We ran r2SCAN meta-GGA on a (001)-oriented CaCo2Ga3 surface (space group Cmcm, orthorhombic) (terminated by a half-occupied layer of Co over CaGa3) and found that its magnetic moment within the atomic spheres of the uppermost Co atoms is 1.69 μ_B. We ran r2SCAN+U on a (01-12)-oriented BaCo2(PO4)2 surface (space group R-3, rhombohedral) (terminated by O over Co) and found that its magnetic moment within the atomic spheres of the uppermost Co atoms is 2.51 μ_B. We ran r2SCAN+rVV10 on the (001) surface of Cu(IO3)2 (space group P21/m) (ending in 2 O over I) and found that its magnetic moment within the atomic spheres of the uppermost Cu atoms is 0.69 μ_B. When a (201)-oriented Mn2SnS4 surface (space group Cmmm, orthorhombic) (terminated by Mn2SnS4 over Mn2SnS4) is calculated with r2SCAN meta-GGA, the magnetic moment within the atomic spheres of the uppermost Mn atoms is 4.22 μ_B. When the (110) surface of Ni3Sb4O6F6 (space group I-43m) (ending in half a plane of Ni2F2 over Sb) is calculated with r2SCAN+U, the magnetic moment within the atomic spheres of the uppermost Ni atoms is 1.65 μ_B. When a (010)-oriented CaFeOSe surface (space group Cmc2_1, orthorhombic) (terminated by Ca over Se) is calculated with r2SCAN meta-GGA, the magnetic moment within the atomic spheres of the uppermost Fe atoms is 3.05 μ_B. When a (100) slab of NiV2O6 (nickel metavanadate) (space group C2/c, monoclinic) (terminated by 2 O over V and O) is calculated with r2SCAN+U, the magnetic moment within the atomic spheres of the uppermost Ni atoms is 1.67 μ_B. When a (100)-oriented RbNa2NiO2 surface (space group I4/mmm, tetragonal) (terminated by RbNa2NiO2 over RbNa2NiO2) is calculated with r2SCAN meta-GGA, the magnetic moment within the atomic spheres of the uppermost Ni atoms is 0.84 μ_B.